DFT results

Ba2Pt3CuGe4 (C222) was studied in AM05, where its density of states within about 0.4 eV of the Fermi level equals 0.516 states/eV per atom. Ti2WGe6 (C222) was studied in r2SCAN meta-GGA, where its absorption of a small sphere in water (400 to 700 nm) equals 8.6 μm²/μm³ and its absorption of a small sphere in water (700 to 1350 nm) equals 3.7 μm²/μm³. Within DFT (PBEsol), Cs2AcLaTeS3 (Pm) is found to have a lowest optical phonon at the zone centre (negative if imaginary) of 31.48 cm⁻¹, a mean electronic relative permittivity of 5.202 and a long-wavelength refractive index (mean over directions) of 2.281. Within HSE06 hybrid DFT, a (100) film of Hf5C4N (about 11 Å thick ({310} on the underlying cubic axes), with Si for the outermost C) is found to have a density of states within about 0.2 eV of the Fermi level of 0.133 states/eV per atom. trigonal TiZrHfS6 (P3m1) (uniaxially strained by -0.75% along [11-20]) was studied in rVV10, where its lattice constant a equals 3.612 Å, its lattice constant c equals 17.39 Å, its density equals 4.330 g/cm³, its mean distance to the nearest neighbour equals 2.533 Å, its shortest distance from Ti to its first shell of neighbours equals 2.479 Å and its longest distance from Ti to its first shell of neighbours equals 2.489 Å. monoclinic RhMgF5 (C2/c) was studied in r2SCAN shifted to the HSE06 gap, where its refractive index at 589 nm (nearly perpendicular to the bc plane) equals 1.56, its refractive index at 589 nm (along b) equals 1.62 and its refractive index at 589 nm (at 4° from c) equals 1.75. Within r2SCAN meta-GGA, hexagonal In3Au10 (P63/m) is found to have a mean interband ε2 from 800 to 2500 nm of 38. an orthorhombic MoO3(100)/orthorhombic Sr3P4(010) stack was studied in r2SCAN+rVV10, where its work of separation equals 1.13 J/m², its shortest distance across equals 2.40 Å and its interface dipole equals 3.61 eV. Sr2In2Bi (Cmmm) was studied in AM05 (remark: doubtful: it includes the strain energy of another functional's geometry), where its energy of formation equals -0.52 eV/atom. Within PBEsol+U+SOC, SrCoZn3 (Pm-3m) (at 15 GPa) is found to have a density of states within about 0.2 eV of the Fermi level of 0.410 states/eV per atom. Within GFN1-xTB (tight binding), Ga3AlNAs3 (Pm) is found to have a volume of 20.3 Å³/atom. Within r2SCAN with HSE06 band edges, a F atom occupying an O lattice site in monoclinic W2BaTeO9 (P21) (on the 2a site, fractional coordinates 0.01, 0.14, 0.7) is found to have a unpaired electrons (charge +1) of 0.00, a unpaired electrons (charge 0) of 1 and a unpaired electrons (charge -1) of 0.00. orthorhombic Zn3RhNi (Cmcm) was studied in r2SCAN meta-GGA, where its unscreened plasma energy of free electrons equals 4.64 eV, its least unscreened plasma energy over polarisations equals 4.49 eV, its lowest plasmon equals 13.80 eV, its plasmonic quality −ε1/ε2 at 633 nm equals 0.29, its sunlight absorbed by an opaque piece equals 39 % and its daylight through a 10 nm film equals 27 %. Within r2SCAN+rVV10 shifted to the HSE06 gap, tetragonal Si5H8Cl4 (I-4) is found to have a refractive index at long wavelengths of 1.85, an electronic permittivity of 3.43, a refractive index at 589 nm of 1.90, a birefringence at long wavelengths of 0.057, a birefringence at 589 nm of 0.059 and a Abbe number of 27. NbFeRuGa (F-43m) was studied in r2SCAN meta-GGA, where its shear modulus equals 117 GPa, its Young's modulus equals 295 GPa, its Poisson ratio equals 0.26, its density equals 9.62 g/cm³, its hydrostatic bulk modulus equals 202 GPa and its universal anisotropy index equals 0.04. Within r2SCAN+rVV10, the (11-20) surface of Na4Sn3GeP4 (P3m1) is found to have a surface ionization energy of 4.02 eV. Electrons in BaErCuS3 (Cmcm) was studied in r2SCAN+SOC, where its Seebeck coefficient at 300 K (doping 1e+18 per cm³) equals -436 μV/K, its Seebeck coefficient at 300 K (doping 1e+19 per cm³) equals -242 μV/K and its Seebeck coefficient at 300 K (doping 1e+20 per cm³) equals -85 μV/K. Within HSE06 hybrid DFT, monoclinic GeSi2C3 (Cm) is found to have a calculated smallest direct gap of 2.713 eV. Y2PdGa (P21/m) was studied in r2SCAN meta-GGA (remark: metallic, and in good metals electrons carry most of the heat), where its bulk over shear modulus equals 3.03, its longitudinal sound speed equals 4.10 km/s, its transverse sound speed equals 1.96 km/s, its mean sound speed equals 2.20 km/s, its Debye temperature equals 230 K and its minimum lattice thermal conductivity equals 0.55 W/(m K). Within r2SCAN meta-GGA, monoclinic Am3BiO3 (C2/m) is found to have a plasma frequency of 2.17 eV, a rms Fermi velocity of 2.48 ×10⁵ m/s, a resistivity times mean free path of 45.3 ×10⁻¹⁶ Ω m², a lowest plasma frequency of 0.69 eV, a highest plasma frequency of 3.61 eV and a resistivity times mean free path along best axis of 22.0 ×10⁻¹⁶ Ω m². Within r2SCAN meta-GGA, tetragonal CuAgPO4 (I-4) is found to have a nearest neighbours (P–O) of 1.55 Å, a nearest neighbours (Cu–O) of 1.95 Å and a nearest neighbours (Ag–O) of 2.37 Å. Antisite O on the F sublattice in L-SbOF (Pnma) was studied in r2SCAN+rVV10 with HSE06 band edges, where its unpaired electrons (charge +1) equals 0.00, its unpaired electrons (charge 0) equals 1 and its unpaired electrons (charge -1) equals 0.00. Y2PtSi2 (P4/mbm) was studied in r2SCAN meta-GGA, where its field gradient Vzz (Y) equals -0.81 ×10²¹ V/m² and its field gradient Vzz (Si) equals -3.51 ×10²¹ V/m². Within r2SCAN with HSE06 band edges, a Ni atom occupying a Mg lattice site in schafarzikite-type MgSb2O4 is found to have a zero phonon line (electron capture at charge +1) of 2.75 eV, a relaxation energy (electron capture at charge +1) of 0.95 eV, a mean phonon energy (electron capture at charge +1) of 68 meV, a lower bound on the Huang Rhys factor (electron capture at charge +1) of 13.8, a classical barrier to nonradiative capture (electron capture at charge +1) of 0.87 eV and an emission peak if radiative (electron capture at charge +1) of 1.81 eV. orthorhombic AuCa2N (Cmcm) was studied in HSE06 hybrid DFT, where its calculated band gap with spin-orbit coupling equals 0.00 eV. Pt2Ge (P63/mmc) was studied in r2SCAN+rVV10, where its density of states within about 0.2 eV of the Fermi level equals 0.443 states/eV per atom. Within r2SCAN+rVV10, monoclinic C12H16Br2CuN8 (C2/c) is found to have a site moments (Cu) of 0.66 μB. A (001) slab of monoclinic Ag2Ge2Sb2Se5S (P21) was studied in r2SCAN meta-GGA, where its surface energy equals 0.22 J/m2. Within r2SCAN+U+rVV10 shifted to the HSE06 gap, triclinic MnHg2KCl8 (P-1) is found to have a calculated onset above band gap of 0.10 eV, an onset of direct absorption at 10 per μm of 3.02 eV, a direct absorption at 589 nm of 0.00 per μm and an efficiency of an ideal solar cell 0.5 μm thick by direct absorption of 14.3 %. orthorhombic AgIrLa3 (Pnma) was studied in r2SCAN meta-GGA, where its field gradient Vzz (Ag) equals 4.70 ×10²¹ V/m² and its field gradient's asymmetry (Ag) equals 0.20. Neutral antisite Rh on the Ti sublattice (next to 7 Rh and 1 Ti) in rhombohedral Rh3Ti4 (R-3) (supercell size: 28 atoms, chemical potential limit: Rh-rich) was studied in r2SCAN meta-GGA, where its defect formation energy equals -1.22 eV. Within r2SCAN meta-GGA, V5RhPd4 (P4/mmm) is found to have a mean Bader charge (V) of 0.97 e, a mean Bader charge (Rh) of -1.07 e and a mean Bader charge (Pd) of -0.94 e.